rubidium thulium molybdenum oxide (RbTmMo2O8) in C2/c
functional: r²SCAN shifted to the HSE06 gap
refractive index at long wavelengths: 2.16
electronic permittivity: 4.67
refractive index at 589 nm: 2.23
birefringence at long wavelengths: 0.059
birefringence at 589 nm: 0.064
Abbe number: 24

C12H6KN4O2S in P21/m
functional: r²SCAN+rVV10 shifted to the HSE06 gap
refractive index at long wavelengths: 1.96
electronic permittivity: 3.85
refractive index at 589 nm: 2.15
birefringence at long wavelengths: 0.553

barium zinc neptunium sulfide (Ba2ZnNpS5) in Cmc21
functional: r²SCAN+rVV10 shifted to the HSE06 gap
refractive index at long wavelengths: 2.30
electronic permittivity: 5.27
refractive index at 589 nm: 2.41
birefringence at long wavelengths: 0.113
birefringence at 589 nm: 0.154
onset of direct absorption at 1 per μm: 2.72 eV

magnesium zinc manganese oxide (MgZnMnO4) in Imma
functional: r²SCAN+U shifted to the HSE06 gap
refractive index at long wavelengths: 2.14
electronic permittivity: 4.58
refractive index at 589 nm: 2.23
birefringence at long wavelengths: 0.115
birefringence at 589 nm: 0.125
Abbe number: 17

A-type O3Tb2
functional: r²SCAN shifted to the HSE06 gap
refractive index at long wavelengths: 2.00
electronic permittivity: 4.01
refractive index at 589 nm: 2.04
birefringence at long wavelengths: 0.038
birefringence at 589 nm: 0.038
Abbe number: 43
experimental value: O3Tb2 (Ia-3): refractive index = 1.94 (ceramic); O3Tb2 (cubic C-type, Ia-3): electronic permittivity = 4.5

C12H16N2O5 in P-1
functional: r²SCAN+rVV10 shifted to the HSE06 gap
refractive index at long wavelengths: 1.66
electronic permittivity: 2.76
refractive index at 589 nm: 1.68
birefringence at long wavelengths: 0.273
birefringence at 589 nm: 0.296
Abbe number: 37

Tl2MnCrS4 in Fddd
functional: r²SCAN+rVV10 shifted to the HSE06 gap
refractive index at long wavelengths: 2.72
electronic permittivity: 7.38
refractive index at 589 nm: 3.39
birefringence at long wavelengths: 0.228
birefringence at 589 nm: 1.452
onset of direct absorption at 1 per μm: 1.59 eV

rubidium gold phosphide (RbAuP) in Cmce
functional: r²SCAN+rVV10 shifted to the HSE06 gap
refractive index at long wavelengths: 2.65
electronic permittivity: 7.03
refractive index at 589 nm: 3.07
birefringence at long wavelengths: 0.460
birefringence at 589 nm: 0.786
onset of direct absorption at 1 per μm: 1.82 eV

sodium silver aluminum telluride (NaAgAl2Te4) in I-4
functional: r²SCAN+rVV10 shifted to the HSE06 gap
refractive index at long wavelengths: 2.52
electronic permittivity: 6.33
refractive index at 589 nm: 2.75
birefringence at long wavelengths: 0.059
birefringence at 589 nm: 0.053
onset of direct absorption at 1 per μm: 2.65 eV

cobalt oxide (CoO2) in C2/m
functional: r²SCAN+U+rVV10 shifted to the HSE06 gap
refractive index at long wavelengths: 2.83
electronic permittivity: 8.02
refractive index at 589 nm: 3.17
birefringence at long wavelengths: 0.695
birefringence at 589 nm: 0.879
onset of direct absorption at 1 per μm: 2.84 eV

BaBiAsO6 in P312
functional: r²SCAN shifted to the HSE06 gap
refractive index at long wavelengths: 1.94
electronic permittivity: 3.77
refractive index at 589 nm: 2.00
birefringence at long wavelengths: 0.117
birefringence at 589 nm: 0.142
Abbe number: 19

CuC3N7H4 in P-1
functional: r²SCAN+rVV10 shifted to the HSE06 gap
refractive index at long wavelengths: 1.95
electronic permittivity: 3.81
refractive index at 589 nm: 2.12
birefringence at long wavelengths: 0.470
birefringence at 589 nm: 0.635
onset of direct absorption at 1 per μm: 2.62 eV